Calculated properties

AgBaLaTeO6 (space group F-43m)
functional: MACE-MPA-0 (machine-learned potential)
volume of the conventional unit cell: 602.1 Å³
number of atoms in the cell: 40
volume per atom: 15.05 Å³

orthorhombic mercury(II) bromide iodide (space group I2<sub>1</sub>2<sub>1</sub>2<sub>1</sub>, no. 24)
functional: r2SCAN+rVV10
volume of the conventional unit cell: 439.4 Å³
number of formula units Z: 4
volume per atom: 36.62 Å³

tetragonal AuAgIn (space group P4/nmm, no. 129)
functional: DFT (PBEsol)
unit cell volume (6 atoms): 111.7 Å³
volume per atom: 18.62 Å³

V4N3 (space group I4/mmm)
functional: HISS
conventional cell volume (Z = 2): 126.4 Å³

In8Pb2AsP3 (space group Pm)
functional: DFT (r2SCAN)
cell volume V: 351.9 Å³
number of formula units Z: 1

orthorhombic HfZr<sub>3</sub>C<sub>2</sub>N<sub>2</sub> (space group Pmm2, no. 25)
functional: PET-OMat-S (machine-learned potential)
unit cell volume: 99.98 Å³
number of formula units Z: 1
volume per atom: 12.50 Å³

tetragonal Ba<sub>3</sub>TaTi<sub>2</sub>O<sub>9</sub> (space group P4/mmm, no. 123)
functional: SevenNet-l3i5 (machine-learned potential)
unit cell volume (Z = 1): 204.0 Å³

orthorhombic vanadium monoxide (space group Cmcm, no. 63)
functional: r2SCAN+U
volume of the unit cell (8 atoms): 79.84 Å³
volume per atom: 9.980 Å³

orthorhombic RuCo<sub>3</sub>PdSi<sub>10</sub> (space group Imm2, no. 44)
functional: DFT (PBEsol)
volume of the unit cell: 406.2 Å³
number of formula units Z: 2

ZrSnGe2O8 (space group P-1)
functional: DFT (PBEsol)
volume of the conventional unit cell (Z = 1): 120.4 Å³
volume per atom: 10.03 Å³

Ga2AlAs2Sb (space group P3m1)
functional: DFT (PBEsol)
unit cell volume: 148.2 Å³
number of formula units Z: 1
volume per atom: 24.71 Å³

cubic germanium monosulfide (space group Fm-3m, no. 225)
functional: DFT-LDA
cell volume V (8 atoms): 148.0 Å³

monoclinic Ti<sub>5</sub>O<sub>2</sub> (space group C2/m, no. 12)
functional: r2SCAN+rVV10
unit cell volume (28 atoms): 359.2 Å³

hexagonal HfNiP (space group P-6m2, no. 187)
functional: PET-OMat-S (machine-learned potential)
cell volume (Z = 1): 43.36 Å³

trigonal TiBrCl (space group P-3m1, no. 164)
functional: r2SCAN+rVV10
conventional cell volume (Z = 2): 129.3 Å³

trigonal HfTi<sub>2</sub>SiC<sub>4</sub> (space group P3m1, no. 156)
functional: DFT (r2SCAN)
unit cell volume: 104.2 Å³
number of formula units Z: 1
volume per atom: 13.02 Å³